DFT results

At the r2SCAN+U+rVV10 level, Ni$_{3}$MgF$_{8}$ (space group R$\bar{3}$m) (at 300 K) shows a median group velocity of heat-carrying phonons along the direction of lowest thermal conductivity of 1.2 km s⁻¹ and a median phonon scattering time for heat-carrying modes in the direction of poorest heat conduction of 9.3 ps. At the r2SCAN+rVV10 level, Cs$_{2}$P$_{2}$S$_{6}$ (space group Immm) (at 300 K) shows a median group velocity of heat-carrying phonons along the direction of lowest thermal conductivity of 1.2 km s⁻¹ and a median phonon scattering time for heat-carrying modes in the direction of poorest heat conduction of 7.6 ps. According to r²SCAN, monoclinic Bi₂IrO₆ (space group #7) (300 K) has a median group velocity of heat-carrying phonons along the direction of highest thermal conductivity of 1.5 km s⁻¹ and a median phonon scattering time for heat-carrying modes in the direction of best heat conduction of 2.5 ps. According to r2SCAN+rVV10, AlPSe$_{4}$ (space group P$\bar{4}$2c) (at 300 K) has a median group velocity of heat-carrying phonons along the direction of lowest thermal conductivity of 1.3 km s⁻¹ and a median phonon scattering time for heat-carrying modes in the direction of poorest heat conduction of 15 ps. At the r2SCAN+rVV10 level, In3TeSe3 (space group R-3) (at 300 K) shows a median group velocity of heat-carrying phonons along the direction of highest thermal conductivity of 1.4 km s⁻¹ and a median phonon scattering time for heat-carrying modes in the direction of best heat conduction of 19 ps. According to r²SCAN, RbAuS$_{2}$O$_{8}$ (space group P$\bar{1}$) (at 300 K) has a median group velocity of heat-carrying phonons along the direction of highest thermal conductivity of 1.4 km s⁻¹. At the r2SCAN+U level, Mn(CO3)2 (space group P21/c) (at 300 K) shows a median group velocity of heat-carrying phonons along the direction of highest thermal conductivity of 3.3 km s⁻¹ and a median phonon scattering time for heat-carrying modes in the direction of best heat conduction of 7.3 ps. At the r²SCAN level, titanium trialuminide (space group I4/mmm) (at 600 K) shows a median group velocity of heat-carrying phonons along the direction of lowest thermal conductivity of 3.2 km s⁻¹ and a median phonon scattering time for heat-carrying modes in the direction of poorest heat conduction of 3.8 ps. According to r2SCAN+rVV10, 3R-zirconium dichloride (at 600 K) has a median group velocity of heat-carrying phonons along the direction of lowest thermal conductivity of 1.6 km s⁻¹ and a median phonon scattering time for heat-carrying modes in the direction of poorest heat conduction of 23 ps. According to r2SCAN+U, RbCrS$_{2}$O$_{8}$ (space group P$\bar{3}$) (at 600 K) has a median group velocity of heat-carrying phonons along the direction of lowest thermal conductivity of 1.8 km s⁻¹. At the r2SCAN+U+rVV10 level, vanadyl hydroxide (space group C2/c) (at 300 K) shows a median group velocity of heat-carrying phonons along the direction of highest thermal conductivity of 3.7 km s⁻¹ and a median phonon scattering time for heat-carrying modes in the direction of best heat conduction of 11 ps. According to r2SCAN+rVV10, anti-CdCl2-type diyttrium carbide (at 600 K) has a median group velocity of heat-carrying phonons along the direction of lowest thermal conductivity of 3.3 km s⁻¹ and a median phonon scattering time for heat-carrying modes in the direction of poorest heat conduction of 32 ps. According to r²SCAN, MgPdTeO6 (space group P-31c) (at 300 K) has a median group velocity of heat-carrying phonons along the direction of highest thermal conductivity of 2.8 km s⁻¹ and a median phonon scattering time for heat-carrying modes in the direction of best heat conduction of 14 ps. At the r2SCAN+rVV10 level, CrPS4 (space group C2/m) (at 600 K) shows a median group velocity of heat-carrying phonons along the direction of highest thermal conductivity of 2.9 km s⁻¹ and a median phonon scattering time for heat-carrying modes in the direction of best heat conduction of 11 ps. According to r2SCAN+rVV10, Ca$_{2}$Ba$_{2}$Sb$_{2}$O (space group I4/mmm) (at 300 K) has a median group velocity of heat-carrying phonons along the direction of lowest thermal conductivity of 1.5 km s⁻¹ and a median phonon scattering time for heat-carrying modes in the direction of poorest heat conduction of 22 ps. At the r2SCAN+rVV10 level, W$_{2}$SeS$_{3}$ (space group Pm) (at 600 K) shows a median group velocity of heat-carrying phonons along the direction of lowest thermal conductivity of 1.2 km s⁻¹ and a median phonon scattering time for heat-carrying modes in the direction of poorest heat conduction of 58 ps. According to r2SCAN+rVV10, beta-hafnium nitride iodide (at 300 K) has a median group velocity of heat-carrying phonons along the direction of highest thermal conductivity of 1.9 km s⁻¹ and a median phonon scattering time for heat-carrying modes in the direction of best heat conduction of 21 ps. According to r²SCAN, PbFCl-type gadolinium oxychloride (at 600 K) has a median group velocity of heat-carrying phonons along the direction of highest thermal conductivity of 2.2 km s⁻¹ and a median phonon scattering time for heat-carrying modes in the direction of best heat conduction of 1.7 ps. At the r²SCAN level, GaAuS$_{2}$ (space group R$\bar{3}$m) (at 600 K) shows a median group velocity of heat-carrying phonons along the direction of highest thermal conductivity of 3.3 km s⁻¹ and a median phonon scattering time for heat-carrying modes in the direction of best heat conduction of 9.4 ps. At the r2SCAN+U level, nickel metavanadate (space group C2/m) (at 300 K) shows a median group velocity of heat-carrying phonons along the direction of lowest thermal conductivity of 2.1 km s⁻¹ and a median phonon scattering time for heat-carrying modes in the direction of poorest heat conduction of 2.6 ps. According to r2SCAN+rVV10, ZrSeS (space group P3m1) (at 300 K) has a median group velocity of heat-carrying phonons along the direction of lowest thermal conductivity of 1.7 km s⁻¹ and a median phonon scattering time for heat-carrying modes in the direction of poorest heat conduction of 83 ps. At the r2SCAN+U level, MnFe$_{2}$Sb$_{2}$P$_{6}$O$_{24}$ (space group R$\bar{3}$) (at 300 K) shows a median phonon group velocity (heat-carrying modes) of 2.2 km s⁻¹. According to r²SCAN, PdBaO$_{2}$ (space group Cmcm) (at 600 K) has a median group velocity of heat-carrying phonons along the direction of lowest thermal conductivity of 1.3 km s⁻¹ and a median phonon scattering time for heat-carrying modes in the direction of poorest heat conduction of 6.4 ps. According to r²SCAN, copper sulfate (space group C2/c) (at 300 K) has a median group velocity of heat-carrying phonons along the direction of lowest thermal conductivity of 1.6 km s⁻¹ and a median phonon scattering time for heat-carrying modes in the direction of poorest heat conduction of 11 ps. According to r²SCAN, PbBAsO$_{5}$ (space group P3$_{1}$) (at 300 K) has a median group velocity of heat-carrying phonons along the direction of lowest thermal conductivity of 1.3 km s⁻¹. At the r²SCAN level, α-praseodymium metaborate (at 300 K) shows a median group velocity of heat-carrying phonons along the direction of highest thermal conductivity of 3.1 km s⁻¹ and a median phonon scattering time for heat-carrying modes in the direction of best heat conduction of 3.2 ps. At the r2SCAN+U level, iron orthosilicate (space group Pnma) (at 300 K) shows a median group velocity of heat-carrying phonons along the direction of lowest thermal conductivity of 2.2 km s⁻¹ and a median phonon scattering time for heat-carrying modes in the direction of poorest heat conduction of 5.1 ps. According to r2SCAN+rVV10, Ga$_{2}$Mg$_{2}$Se$_{3}$S$_{2}$ (space group P$\bar{3}$m1) (at 300 K) has a median group velocity of heat-carrying phonons along the direction of lowest thermal conductivity of 1.2 km s⁻¹ and a median phonon scattering time for heat-carrying modes in the direction of poorest heat conduction of 51 ps. According to r²SCAN, AlAuAg$_{2}$F$_{6}$ (space group C2/m) (at 300 K) has a median group velocity of heat-carrying phonons along the direction of lowest thermal conductivity of 1.1 km s⁻¹ and a median phonon scattering time for heat-carrying modes in the direction of poorest heat conduction of 4.6 ps. According to r²SCAN, NaP$_{4}$N$_{7}$ (space group C2/c) (at 300 K) has a median group velocity of heat-carrying phonons along the direction of highest thermal conductivity of 4.3 km s⁻¹ and a median phonon scattering time for heat-carrying modes in the direction of best heat conduction of 16 ps. At the r²SCAN level, Ca2ScAlS5 (space group Cmc21) (at 300 K) shows a median group velocity of heat-carrying phonons along the direction of lowest thermal conductivity of 2.4 km s⁻¹ and a median phonon scattering time for heat-carrying modes in the direction of poorest heat conduction of 8.0 ps.